Computed values

At the Boltzmann equation in r2SCAN level, KBaYWO6 in F-43m (temperature: 300) shows a mean κ_lat at T = 300 K obtained by solving the phonon Boltzmann equation with r2SCAN force constants of 3.65 W/m-K, a lattice thermal conductivity along the least conductive direction at 300 K (BTE, r2SCAN) of 3.65 W/m-K, a max-to-min anisotropy ratio of the phonon thermal conductivity at 300 K from r²SCAN BTE calculations of 1.00, a mean fractional phonon linewidth at T = 300 K from r²SCAN Boltzmann transport calculations of 2.90 % and a proportion of κ_L due to wave-like phonon tunnelling at 300 K (Boltzmann equation, r2SCAN) of 11.31 %.
According to Boltzmann equation in r2SCAN, wurtzite aluminum antimonide (temperature: 300) has a mean κ_lat at T = 300 K obtained by solving the phonon Boltzmann equation with r2SCAN force constants of 50.59 W/m-K, a lattice thermal conductivity along the least conductive direction at 300 K (BTE, r2SCAN) of 48.90 W/m-K, a max-to-min anisotropy ratio of the phonon thermal conductivity at 300 K from r²SCAN BTE calculations of 1.05, a mean fractional phonon linewidth at T = 300 K from r²SCAN Boltzmann transport calculations of 0.18 % and a proportion of κ_L due to wave-like phonon tunnelling at 300 K (Boltzmann equation, r2SCAN) of 0.03 %. In the lab, AlSb (zincblende, F-43m) shows a thermal conductivity of 0.56 W/(cm K), or 56 W/(m K) (300 K).
According to Boltzmann equation in r2SCAN+rVV10, MoTeSe in P-3m1 (temperature: 300) has a mean κ_lat at T = 300 K obtained by solving the phonon Boltzmann equation with r2SCAN force constants of 22.93 W/m-K, a lattice thermal conductivity along the least conductive direction at 300 K (BTE, r2SCAN) of 2.15 W/m-K, a max-to-min anisotropy ratio of the phonon thermal conductivity at 300 K from r²SCAN BTE calculations of 15.51, a mean fractional phonon linewidth at T = 300 K from r²SCAN Boltzmann transport calculations of 0.36 % and a proportion of κ_L due to wave-like phonon tunnelling at 300 K (Boltzmann equation, r2SCAN) of 0.13 %.
At the Boltzmann equation in r2SCAN level, 3C-aluminum nitride (temperature: 300, grain: 20) shows a mean κ_lat at T = 300 K obtained by solving the phonon Boltzmann equation with r2SCAN force constants of 312.83 W/m-K, a lattice thermal conductivity along the least conductive direction at 300 K (BTE, r2SCAN) of 312.83 W/m-K, a max-to-min anisotropy ratio of the phonon thermal conductivity at 300 K from r²SCAN BTE calculations of 1.00, a mean fractional phonon linewidth at T = 300 K from r²SCAN Boltzmann transport calculations of 0.17 %, a proportion of κ_L due to wave-like phonon tunnelling at 300 K (Boltzmann equation, r2SCAN) of 0.56 % and an average lattice thermal conductivity at 300 K for a grain size of 20 nm (r2SCAN) of 39.7 W/m-K. In the lab, AlN (P63mc) shows a thermal conductivity of 170 W/(m K) (packaging material).
At the Boltzmann equation in r2SCAN+rVV10 level, ScSbTe3 in P3m1 (temperature: 300) shows a mean κ_lat at T = 300 K obtained by solving the phonon Boltzmann equation with r2SCAN force constants of 2.77 W/m-K, a lattice thermal conductivity along the least conductive direction at 300 K (dispersion-corrected r2SCAN) of 0.74 W/m-K, a max-to-min anisotropy ratio of the phonon thermal conductivity at 300 K from r²SCAN BTE calculations of 5.14, a mean relative phonon linewidth at 300 K (dispersion-corrected r2SCAN) of 1.8 % and a proportion of κ_L due to wave-like phonon tunnelling at 300 K (Boltzmann equation, r2SCAN) of 1.91 %.
According to Boltzmann equation in r2SCAN, Ba5Hf2W2O15 in P-3m1 (temperature: 300) has a mean κ_lat at T = 300 K obtained by solving the phonon Boltzmann equation with r2SCAN force constants of 3.46 W/m-K, a lattice thermal conductivity along the least conductive direction at 300 K (r2SCAN) of 2.24 W/m-K, a ratio of the largest to the smallest principal lattice thermal conductivity at 300 K calculated with r2SCAN of 1.8, a mode-averaged phonon linewidth normalized by frequency at 300 K with the r2SCAN meta-GGA of 1.9 % and a proportion of κ_L due to wave-like phonon tunnelling at 300 K (Boltzmann equation, r2SCAN) of 13.80 %.
At the Boltzmann equation in r2SCAN level, marcasite-type ruthenium ditelluride in Pnnm (temperature: 300) shows a mean κ_lat at T = 300 K obtained by solving the phonon Boltzmann equation with r2SCAN force constants of 23.38 W/m-K, a lattice thermal conductivity along the least conductive direction at 300 K (BTE, r2SCAN) of 21.11 W/m-K, a max-to-min anisotropy ratio of the phonon thermal conductivity at 300 K from r²SCAN BTE calculations of 1.25, a mean fractional phonon linewidth at T = 300 K from r²SCAN Boltzmann transport calculations of 0.20 % and a proportion of κ_L due to wave-like phonon tunnelling at 300 K (Boltzmann equation, r2SCAN) of 0.17 %.